{"formula": "V9Fe3Ga4", "sg": "No. 6", "case": "(001) slab", "xc": "DFT (r2SCAN)", "surface energy [J/m^2]": 2.20}
{"formula": "LaOBr/BiBrTe vdW heterojunction", "xc": "HSE06 with r2SCAN's spin-orbit shift", "calculated band gap Eg of BiBrTe [eV]": 1.41, "calculated band gap Eg of LaOBr [eV]": 5.54}
{"formula": "PbZnTe2", "sg": "P3m1", "xc": "PET-OMat-S (machine-learned potential)", "remark": "without LO-TO splitting", "maximum zone-center phonon frequency (no LO-TO splitting) [cm-1]": 168}
{"formula": "trigonal SrMg2N2(0001) deposited on tetragonal AlGaAs2(100) [zincblende (110)]", "xc": "r2SCAN+rVV10", "W_sep [J/m^2]": 0.95, "shortest interatomic distance across the interface [angstrom]": 1.85, "interface dipole Δ [eV]": -1.55}
{"formula": "C20H26O16Zn2", "sg": "No. 2", "case": "hole-type charge carriers", "xc": "HSE06+SOC", "remark": "The holes are so heavy that they may hop rather than move in bands, which the calculation assumes", "S (600 K, doping 1e+18 cm⁻³) [uV/K]": 717, "S (600 K, doping 1e+19 cm⁻³) [uV/K]": 518, "S (600 K, doping 1e+20 cm⁻³) [uV/K]": 318, "S (600 K, doping 1e+21 cm⁻³) [uV/K]": 102}
{"formula": "Li4Si2H", "sg": "No. 65", "xc": "DFT (r2SCAN)", "B0 [GPa]": 43}
{"formula": "a-Mg22Si22O35.8N20.1", "xc": "DFT (r2SCAN)", "remark": "a learned potential made the glass", "formation energy per atom (ΔEf) [eV/atom]": -2.225}
{"formula": "KLaCd2Te2S2", "sg": "No. 164", "case": "(0001) slab", "xc": "r2SCAN+rVV10", "remark": "may be polar", "surface energy [J/m^2]": 0.89}
{"formula": "zinc-blende GaP", "case": "interstitial Zr diffusion, q = +1, unpaired electrons: 3", "xc": "RPA+ on r2SCAN's orbitals", "remark": "If the spin changes on the way, to 1 unpaired electrons, the barrier in r2SCAN could be as low as 1.49 eV; If the spin changes on the way, to 1 unpaired electrons, the barrier in HSE06 could be as low as 1.59 eV", "barrier to long-range migration in 3D [eV]": 2.45}
{"formula": "BaSr2Ga2Ge2", "sg": "Immm", "xc": "DFT (r2SCAN)", "plasma energy ħω_p along a [eV]": 3.1, "plasma energy ħω_p in the b direction [eV]": 2.5, "c-axis plasma frequency [eV]": 0.89}
{"formula": "chalcopyrite CdSnP2", "xc": "Boltzmann equation in r2SCAN+rVV10", "ratio of coherence conductivity κc to total lattice thermal conductivity κL at room temperature (BTE with the r2SCAN functional) [%]": 1.00, "max/min LTC anisotropy at room temperature (DFT-r2SCAN + BTE)": 1.02, "minimum principal component of κph(300 K) from the BTE at the r²SCAN level [W/(m K)]": 16.57, "average phonon linewidth-to-frequency ratio at room temperature from the Boltzmann transport equation with r2SCAN [%]": 0.50, "isotropically averaged lattice contribution to the thermal conductivity at room temperature (vdW-corrected r2SCAN) [W/(m K)]": 16.7, "experiment": "thermal conductivity 14 W/(m K) (chalcopyrite, 300 K)"}
{"formula": "CaTiTeO6", "sg": "No. 149", "case": "Ti antisite on the Ca site, in the growth that favours it most", "xc": "r2SCAN with HSE06 band edges", "E_form at the VBM (q = +2) [eV]": -2.50, "E_form at the VBM (q = 0) [eV]": 3.80}